DFT results

C12H8O4 (C2/c); r2SCAN+rVV10 shifted to the HSE06 gap; direct absorption edge (α = 1 μm⁻¹) 3.11 eV; calculated E_onset − Eg 0.13 eV; direct absorption edge (α = 10 μm⁻¹) 3.61 eV; direct-transition absorption coefficient α(589 nm) 0.00 per μm; ideal PCE at 0.5 μm absorber thickness (direct transitions only) 3.2 %
ordered In0.25Al0.75P (Amm2), +2% equibiaxial strain in (100); DFT-LDA; calculated bandgap energy 1.1 eV
TaVWCrAgAl (P4/nmm); r2SCAN meta-GGA; crystallographic density Dx 10.91 g cm⁻³; decomposition energy (negative if stable) 179 meV/atom; cohesive energy 5.08 eV per atom; density of states at the Fermi level 0.67 per eV per atom
KIn(C2O4)2·4H2O (I41/a); r2SCAN+rVV10; energy above the convex hull 38 meV/atom; cohesive energy 4.66 eV per atom; crystallographic density Dx 2.51 g cm⁻³